Computed values

* Nb$_{2}$Ir$_{2}$In in P4/mbm: r²SCAN unscreened plasma energy of the conduction electrons 3.91 eV, minimum principal-axis bare plasma energy ħω_p,min 3.71 eV, lowest-energy plasmon 14.43 eV, solar absorptivity of the opaque material 42 %, light transmittance τ$_{v}$ of a 10 nm layer 15 %, energy width ΔE of the hyperbolic window 0.00 eV
* Tl$_{2}$HoYSe$_{4}$ in P2/m: r2SCAN+rVV10 (remark: 4f levels left out) energy above the convex hull 0.0 meV/atom, density 7.17 g/cc, E$_{form}$ (SOC) -1.574 eV/atom
* CaNiO$_{3}$ in P6$_{3}$mc: r2SCAN+U ΔH$_{f}$ -1.79 eV/atom
* TlLa2NpO8 in P2/m: r²SCAN number of electrons in occupied 4f states per La atom 0.2, band center ε_4f − E$_{VBM}$ of occupied La states -1.50 eV, number of electrons in occupied 6d states per Np atom 1.6, band center ε_6d − E$_{VBM}$ of occupied Np states -3.50 eV, number of electrons in occupied 5f states per Np atom 3.5, band center ε_5f − E$_{VBM}$ of occupied Np states -1.92 eV
* C$_{13}$H$_{11}$N$_{3}$O$_{2}$ in Cc: r2SCAN+rVV10 shifted to the HSE06 gap theoretical E$_{onset}$ − E$_{g}$ 0.00 eV, lowest photon energy with direct absorption coefficient α$_{dir}$ ≥ 10 μm⁻¹ 2.27 eV, absorption coefficient at 589 nm from direct transitions 0.00 per μm, η$_{max}$ of an ideal 0.5 μm thick solar cell (direct transitions only) 16.1 %
* rutile RuO$_{2}$ (110)/orthorhombic Cr$_{3}$C$_{2}$ (001): r2SCAN+rVV10 ideal work of separation (W$_{sep}$) 3.74 J/m², d$_{min}$ (film–substrate) 1.68 Å, V$_{CPD}$ 0.72 eV
* MgV2O2F8 in C2/m, at 300 K: r2SCAN+rVV10 cutoff frequency for 50% of the phonon heat transport 58 1/cm, cutoff frequency for 90% of the phonon heat transport 322 1/cm
* Ba$_{2}$TaRuO$_{6}$ in P4/mmm, neutral interstitial C atom, 30-atom supercell, elemental reference states: SevenNet-0 (machine-learned potential) formation energy E$_{f}$ 2.47 eV